DFT results

tetragonal MgTe₂Zn (P4̄m2)
functional: r2SCAN+rVV10 and r2SCAN
stiffness matrix element C11: 73.8 GPa
stiffness matrix element C12: 22.1 GPa
stiffness matrix element C13: 37.2 GPa
stiffness matrix element C33: 62.3 GPa
stiffness matrix element C44: 22.6 GPa
stiffness matrix element C66: 10.3 GPa

triclinic CuFO₃Ru (P1̄)
functional: r2SCAN
stiffness matrix element C45: -7.5 GPa
stiffness matrix element C46: -5.6 GPa
stiffness matrix element C56: -6.1 GPa

monoclinic O₆RhSr₂Y (P2₁/c)
functional: r2SCAN
stiffness matrix element C11: 215 GPa
stiffness matrix element C12: 127 GPa
stiffness matrix element C13: 109 GPa
stiffness matrix element C22: 216 GPa
stiffness matrix element C23: 90.0 GPa
stiffness matrix element C33: 249 GPa

cubic Dy₄Sb₃ (I4̄3d)
functional: r2SCAN+rVV10
stiffness matrix element C11: 138 GPa
stiffness matrix element C12: 44.2 GPa
stiffness matrix element C44: 29.7 GPa

rhombohedral O₆PdSc₃ (R3̄)
functional: r2SCAN
stiffness matrix element C15: 0.3 GPa

monoclinic MnNbS₅ (P2₁/m)
functional: r2SCAN+rVV10
stiffness matrix element C44: 28.4 GPa
stiffness matrix element C55: 16.7 GPa
stiffness matrix element C66: 24.7 GPa
stiffness matrix element C15: -10.3 GPa
stiffness matrix element C25: -1.2 GPa
stiffness matrix element C35: -6.7 GPa

orthorhombic MgSnZnZr (Pmmm)
functional: r2SCAN
stiffness matrix element C11: 168 GPa
stiffness matrix element C12: 68.0 GPa
stiffness matrix element C13: 50.2 GPa
stiffness matrix element C22: 160 GPa
stiffness matrix element C23: 35.8 GPa
stiffness matrix element C33: 145 GPa

rhombohedral BiSe₃Y (R3m)
functional: r2SCAN+rVV10
stiffness matrix element C11: 85.4 GPa
stiffness matrix element C12: 24.3 GPa
stiffness matrix element C13: 16.7 GPa
stiffness matrix element C33: 43.4 GPa
stiffness matrix element C44: 14.9 GPa
stiffness matrix element C14: -6.2 GPa

La2ZnP (Cmcm)
functional: r2SCAN+rVV10
stiffness matrix element C44: 29.2 GPa
stiffness matrix element C55: 43.9 GPa
stiffness matrix element C66: 20.0 GPa

orthorhombic AgCa₂Pt₂ (Immm)
functional: r2SCAN
stiffness matrix element C11: 149 GPa
stiffness matrix element C12: 99.1 GPa
stiffness matrix element C13: 44.6 GPa
stiffness matrix element C22: 135 GPa
stiffness matrix element C23: 50.8 GPa
stiffness matrix element C33: 120 GPa

CsAsF4 (P21)
functional: r2SCAN
stiffness matrix element C46: -0.7 GPa

TiTaSb (I4/mmm)
functional: r2SCAN
stiffness matrix element C11: 133 GPa
stiffness matrix element C12: 110 GPa
stiffness matrix element C13: 88.1 GPa
stiffness matrix element C33: 268 GPa
stiffness matrix element C44: 41.5 GPa
stiffness matrix element C66: 116 GPa